DFT results

We ran LDA on zinc blende GaAs and found that its unit cell volume is 177.7 Å³ and its number of atoms in the cell is 8.
We ran r2SCAN0 on Ni2TiSn (space group Fm-3m) and found that its unit cell volume is 218.6 Å³ and its number of formula units Z is 4.
We ran PET-OMat-S (machine-learned potential) on orthorhombic Li4C2P3N (space group No. 38) and found that its unit cell volume (Z = 2) is 415.4 Å³.
We ran GGA-PBEsol on orthorhombic Ni2GeSi (space group No. 26) and found that its unit cell volume is 99.80 Å³ and its number of formula units Z is 2.
When monoclinic Sn4InSb3Se10 (space group No. 6) is calculated with GGA-PBEsol, the unit cell volume (18 atoms) is 488.7 Å³.
We ran GGA-PBE on trigonal ordered Ge0.625Si0.375 (space group No. 156) and found that its unit cell volume (8 atoms) is 180.0 Å³ and its volume per atom is 22.50 Å³.
When Rb2LiNbS4 (space group Fddd) is calculated with r2SCAN+rVV10, the unit cell volume is 1841 Å³, the number of formula units Z is 8 and the volume per atom is 28.77 Å³.
When hexagonal HfZr5O6 (space group No. 189) is calculated with HSE, the unit cell volume (12 atoms) is 152.0 Å³.
We ran SevenNet-l3i5 (machine-learned potential) on tetragonal AgAuGa2Se4 (space group No. 82) and found that its unit cell volume (Z = 2) is 412.8 Å³ and its volume per atom is 25.80 Å³.
When monoclinic ScIn2AlN4 (space group No. 8) is calculated with SevenNet-l3i5 (machine-learned potential), the unit cell volume is 226.6 Å³, the number of formula units Z is 2 and the volume per atom is 14.16 Å³.
We ran r²SCAN on tetragonal In2Al2AsBi3 (space group No. 115) and found that its unit cell volume (Z = 1) is 259.9 Å³ and its volume per atom is 32.49 Å³.
When monoclinic O2H4I3Cl (space group No. 6) is calculated with r2SCAN+D4, the unit cell volume is 237.9 Å³ and the number of formula units Z is 1.
When tetragonal Sm2MoMn2FeGe4 (space group No. 115) is calculated with r²SCAN, the unit cell volume is 183.6 Å³ and the number of atoms in the cell is 10.
We ran MS2 on tetragonal AuInPd2 (space group No. 123) and found that its unit cell volume (4 atoms) is 65.50 Å³.
When orthorhombic Au2GeSSe2 (space group No. 36) is calculated with r2SCAN-L, the unit cell volume is 652.7 Å³ and the number of formula units Z is 4.
We ran r2SCAN+rVV10 on K2YGaCl6 (space group R3) and found that its unit cell volume (hexagonal axes, 30 atoms) is 912.6 Å³ and its volume per atom is 30.42 Å³.
When MgTi2Sn (space group P4/mmm) is calculated with r²SCAN, the unit cell volume (4 atoms) is 74.55 Å³ and the volume per atom is 18.64 Å³.
We ran GGA-PBEsol on orthorhombic LiGe2As3 (space group No. 44) and found that its unit cell volume (Z = 2) is 274.0 Å³ and its volume per atom is 22.83 Å³.
We ran r²SCAN on cubic BaGeSi (space group No. 198) and found that its unit cell volume (12 atoms) is 320.2 Å³ and its volume per atom is 26.68 Å³.
When rutile CuF2 (space group No. 136) is calculated with r²SCAN, the unit cell volume (Z = 2) is 66.30 Å³.
We ran r²SCAN on orthorhombic Zr2CuGe4 (space group No. 63) and found that its unit cell volume (28 atoms) is 482.2 Å³.
We ran SevenNet-0 (machine-learned potential) on MgSO4 (space group I-4) and found that its unit cell volume (Z = 2) is 214.0 Å³.
When SrAuAg2 (space group R3m) is calculated with PET-OMat-S (machine-learned potential), the unit cell volume (hexagonal axes) is 302.4 Å³, the number of formula units Z is 3 and the volume per atom is 25.20 Å³.
When tetragonal HgO (space group No. 91) is calculated with r2SCAN+D4, the unit cell volume is 153.0 Å³ and the number of formula units Z is 4.
We ran PET-OMat-S (machine-learned potential) on orthorhombic VMnAl2B2 (space group No. 38) and found that its unit cell volume is 126.8 Å³, its number of atoms in the cell is 12 and its volume per atom is 10.57 Å³.
When monoclinic ordered Sc2Te2.5Se0.5 (space group No. 5) is calculated with r²SCAN, the unit cell volume is 588.8 Å³ and the number of atoms in the cell is 20.
When tetragonal Mn2Hf2CSi2 (space group No. 139) is calculated with r²SCAN (remark: doubtful), the unit cell volume is 191.0 Å³ and the number of atoms in the cell is 14.
When rhombohedral CuAlC2O6 (space group No. 148) is calculated with LDA, the unit cell volume (hexagonal axes) is 258.1 Å³ and the number of formula units Z is 3.
When RuSi2 (space group Fm-3m) is calculated with PW91, the unit cell volume is 186.7 Å³ and the number of formula units Z is 4.
When tetragonal Cs4MnS4 (space group No. 137) is calculated with r2SCAN+rVV10, the unit cell volume (Z = 2) is 635.8 Å³.
We ran HSE12s on tetragonal Ta2W2Mo (space group No. 107) and found that its unit cell volume (10 atoms) is 164.5 Å³.
We ran GGA-PBEsol on hexagonal Li2Ba2PBi (space group No. 187) and found that its unit cell volume (6 atoms) is 169.9 Å³ and its volume per atom is 28.31 Å³.